crystal  symmetry  system  functional  result  lab value
Ag  Fm-3m  +1.5% shear strain between [001] and [110]  DFT (r2SCAN)  total EPC strength λ 0.140; 300 K electron mean free path 49.36 nm  unstrained Ag (Fm-3m): electron–phonon coupling constant 0.1 (empirical, from tunnelling, Tc and specific heat)
NaGd3N2F4  #164  -  DFT (PBE)  V/N 14.6 A^3/atom  -